Calculated properties

cubic lithium palladium antimonide Li$_{2}$PdSb (F-43m) / DFT-r2SCAN / unscreened Drude plasma energy 6.01 eV / lowest plasmon energy 2.13 eV / spectral width of the transmission window above the plasmon 0.56 eV / quasi-static Q$_{LSPR}$ (−ε$_{1}$/ε$_{2}$) at 633 nm 2.1 / opaque-surface solar absorptance α$_{sol}$ 36 % / luminous transmittance T$_{lum}$ for a 10 nm thin film 88 %
trigonal Mg-Ag-In compound Mg$_{3}$Ag$_{4}$In$_{2}$ (P-3m1) / DFT-r2SCAN / unscreened Drude plasma energy 6.70 eV / unscreened plasma energy (minimum over polarisation directions) 5.94 eV / lowest plasmon energy 10.56 eV / quasi-static Q$_{LSPR}$ (−ε$_{1}$/ε$_{2}$) at 633 nm 0.21 / opaque-surface solar absorptance α$_{sol}$ 29 % / luminous transmittance T$_{lum}$ for a 10 nm thin film 13 %